r²SCAN predicts that LiVCl3 (R3c) has a cell volume (hexagonal axes) of 584.7 Å³ and a number of formula units Z of 6.

GGA-PBEsol predicts that VTaO₄ (I4₁md) has a cell volume of 260.9 Å³ and a number of atoms in the cell of 24.

GFN1-xTB (tight binding) predicts that ordered Si₀.₅Ge₀.₅ (P6₃/mmc) has a cell volume (4 atoms) of 74.31 Å³.

GGA-PBEsol predicts that Mg₃Mn₂HgS₆ (P3m1) (remark: not the ground state) has a cell volume of 270.2 Å³ and a number of atoms in the cell of 12.